Calculated properties

VSTe [P$\bar{3}$m1] was studied in DFT (LDA) (remark: doubtful), where its conventional cell volume equals 119.1 Å³, its number of formula units Z equals 2 and its volume per atom equals 19.85 Å³.

InGa$_{3}$Al$_{2}$P$_{6}$ [C222] was studied in DFT-r2SCAN, where its volume of the unit cell (Z = 2) equals 508.6 Å³ and its volume per atom equals 21.19 Å³.

BiGaSO$_{6}$ [P312] was studied in PET-OMAD-S+D3(BJ) (machine-learned potential), where its volume of the conventional unit cell (Z = 1) equals 99.64 Å³.

Within DFT-PBEsol, AgZnPS$_{2}$O$_{2}$ [C2] is found to have a volume of the unit cell (Z = 2) of 244.3 Å³.